Calculated properties

- L12 scandium trialuminide: r2SCAN meta-GGA ρ(300 K) 6.3 uOhm cm
- indium monotelluride (#225), 4 GPa: DFT (PBEsol) ρ(300 K) 12.2 uOhm cm
- AlNTi2 (#194), (0001) in-plane biaxial strain of +2.4%, no out-of-plane cell relaxation: DFT (PBEsol) ρ(300 K) 21.5 uOhm cm; vs lab value: unstrained AlNTi2 (P63/mmc): resistivity = 25 μΩ cm (300 K, residual resistivity ratio 8.6)
- β-brass (CuZn) (#221): DFT (PBEsol) ρ(300 K) 4.4 uOhm cm; vs lab value: resistivity = 4 μΩ cm (β, 298 K, ordered, approximate, read from composition curve)
- C15 Cu2Mg: DFT (PBEsol) ρ(300 K) 4.6 uOhm cm; vs lab value: resistivity = 5.24 μΩ cm (298 K)
- Ga4Sr (#139): DFT (PBEsol) ρ(300 K) 18.3 uOhm cm
- SiTe2Zr2 (#166): r2SCAN meta-GGA ρ(300 K) 26.3 uOhm cm
- GeNbTa (#156): r2SCAN meta-GGA ρ(300 K) 24.8 uOhm cm
- B2 IrSc (#221): DFT (PBEsol) ρ(300 K) 3.2 uOhm cm
- AuLiSn (#194): DFT (PBEsol) ρ(300 K) 16.8 uOhm cm
- GeHScV (#139): DFT (PBEsol) ρ(300 K) 22.4 uOhm cm
- Lu2BiAs (P63/mmc): r2SCAN meta-GGA ρ(300 K) 30.2 uOhm cm